{"formula": "MnSrTeO6", "sg": "P312, no. 149", "xc": "r2SCAN+U", "unit cell volume (9 atoms) [Å³]": 121.3}
{"formula": "hexagonal close-packed aluminum", "xc": "optB88-vdW", "unit cell volume (2 atoms) [Å³]": 33.77}
{"formula": "Hg4CdS5", "sg": "R3m, no. 160", "xc": "DFT-PBEsol", "unit cell volume (hexagonal axes) [Å³]": 760.0, "number of formula units Z": 3}
{"formula": "Lu2Se", "sg": "P63/mmc, no. 194", "xc": "DFT-r2SCAN", "unit cell volume [Å³]": 153.5, "number of formula units Z": 2}
{"formula": "In2MgSe2S2", "sg": "R-3m, no. 166", "xc": "r2SCAN+rVV10", "unit cell volume (hexagonal axes, Z = 3) [Å³]": 535.7}
{"formula": "Cu2NaKTe2", "sg": "P-3m1, no. 164", "xc": "DFT-r2SCAN", "unit cell volume [Å³]": 156.7, "number of formula units Z": 1}
{"formula": "cubic perovskite barium ruthenate", "xc": "DFT-PBEsol", "unit cell volume [Å³]": 62.91, "number of formula units Z": 1, "volume per atom [Å³]": 12.58}
{"formula": "SrGaSiH", "sg": "P3m1", "xc": "DFT-r2SCAN", "unit cell volume [Å³]": 75.59, "number of formula units Z": 1, "volume per atom [Å³]": 18.90}
{"formula": "In2SrAs2", "sg": "P63/mmc, no. 194", "xc": "DFT (LDA)", "unit cell volume (10 atoms) [Å³]": 268.9}
{"formula": "Pb2ZrTiO6", "sg": "P4mm", "xc": "CHGNet 0.3.0+D3(BJ) (machine-learned potential)", "unit cell volume (10 atoms) [Å³]": 138.6}
{"formula": "Ga2La", "sg": "P6/mmm, no. 191", "xc": "SevenNet-0 (machine-learned potential)", "unit cell volume [Å³]": 72.27, "number of atoms in the cell": 3}
{"formula": "BaCu3O4", "sg": "P4/mmm", "xc": "r2SCAN+U", "unit cell volume (Z = 1) [Å³]": 119.8}
{"formula": "BaPd4Pt", "sg": "Cmmm", "xc": "DFT-r2SCAN", "unit cell volume (Z = 2) [Å³]": 231.4}
{"formula": "Ti2CrAg2S6", "sg": "C2/m, no. 12", "xc": "DFT-r2SCAN", "unit cell volume [Å³]": 423.5, "number of atoms in the cell": 22}
{"formula": "TcSrO3", "sg": "Pnma, no. 62", "xc": "DFT-HSE06", "unit cell volume [Å³]": 245.4, "number of atoms in the cell": 20}
{"formula": "cation-ordered orthorhombic zinc titanium nitride", "xc": "DFT-r2SCAN", "unit cell volume [Å³]": 191.7, "number of atoms in the cell": 16}
{"formula": "Rb2LuSi4O10F", "sg": "P21/m", "xc": "DFT-r2SCAN", "unit cell volume [Å³]": 1098, "number of formula units Z": 4, "volume per atom [Å³]": 15.25}
{"formula": "TaHf4N4", "sg": "I4/m, no. 87", "xc": "DFT-PBEsol", "unit cell volume (Z = 2) [Å³]": 221.4, "volume per atom [Å³]": 12.30}
{"formula": "Co21Sn2B6", "sg": "Fm-3m", "xc": "DFT-r2SCAN", "unit cell volume [Å³]": 1162, "number of formula units Z": 4}
{"formula": "WFe4", "sg": "I4/mmm", "xc": "DFT-PBEsol", "unit cell volume [Å³]": 119.0, "number of atoms in the cell": 10, "volume per atom [Å³]": 11.90}
{"formula": "SnCaBa2Te4", "sg": "R-3m, no. 166", "xc": "DFT-r2SCAN", "unit cell volume (hexagonal axes) [Å³]": 915.8, "number of atoms in the cell": 24}
{"formula": "TiZnTeO6", "sg": "P-31c, no. 163", "xc": "DFT-r2SCAN", "unit cell volume (Z = 2) [Å³]": 200.2}
{"formula": "BiCdMg14", "sg": "P-6m2, no. 187", "xc": "DFT-r2SCAN", "unit cell volume (16 atoms) [Å³]": 363.8, "volume per atom [Å³]": 22.74}
{"formula": "GeSiC", "sg": "P3m1", "xc": "DFT-HSE06", "unit cell volume (6 atoms) [Å³]": 84.22}